FrVP2S7 (space group C2, no. 5) was studied in r²SCAN+rVV10, where its zz component of the Fr electric-field-gradient tensor in its principal axis system equals 14.0 ×10²¹ V/m², its (V_xx − V_yy)/V_zz at the Fr site equals 0.55, its zz component of the V electric-field-gradient tensor in its principal axis system equals -7.38 ×10²¹ V/m², its (V_xx − V_yy)/V_zz at the V site equals 0.22, its absolute value of eQV_zz/h at the vanadium nucleus equals 9.28 MHz and its V NQR frequency ν_NQR (highest line) equals 1.98 MHz.

Ba3SrLu2Bi2O12 (space group P-4m2, no. 115) was studied in DFT-r2SCAN, where its optical dielectric constant calculated with r2SCAN equals 4.49.

Within DFT-r2SCAN, CuTiVS4 (space group Pmma, no. 51) is found to have an average partial charge on copper by Bader partitioning of 0.62 e, an average partial charge on titanium by Bader partitioning of 1.84 e, an average partial charge on vanadium by Bader partitioning of 1.53 e and an average partial charge on sulfur by Bader partitioning of -1.00 e.

Li2CdSnBr6 (space group R3, no. 146) (ε_biax = -0.75% in the (10-10) plane) was studied in DFT-r2SCAN, where its lowest optical phonon frequency at Γ (imaginary shown as negative) equals 51.01 cm-1.

Interstitial Si in chalcopyrite CdSiAs2 (space group I-42d) (in the growth that favours it most) was studied in r²SCAN with HSE06 band edges, where its defect formation energy at the valence band maximum (q = -2) equals 6.52 eV.

Within DFT-HSE06, BaAg2InSe4 (space group I-42m) is found to have a calculated band gap of 0.00 eV.

Within DFT-HSE06, a Ba atom occupying a K lattice site in K3P6N11 (space group P4_132, no. 213) (crystallographic site 8c, frac. coords. [0.75, 0.75, 0.75]) is found to have a (+/-) transition level above the valence band of 4.03 eV, a (+/-) transition level below the conduction band of 1.37 eV, a (-/3-) transition level above the valence band of 5.39 eV and a (-/3-) transition level below the conduction band of 0.01 eV.

the LaTh3Cr8Si8 (113) surface (space group P4/mmm, no. 123) was studied in DFT-PBEsol, where its surface formation energy equals 1.78 J m-2.